DFT results

DFT-r2SCAN run on Zn3Nb3N (Fd-3m) finished: resistivity times mean free path = 22.7 10⁻¹⁶ Ω m², resistivity times mean free path, along the best axis = 22.7 10⁻¹⁶ Ω m², resistivity times mean free path, along the worst axis = 22.7 10⁻¹⁶ Ω m², spin polarisation of the current, negative for the minority spin = 0.00 %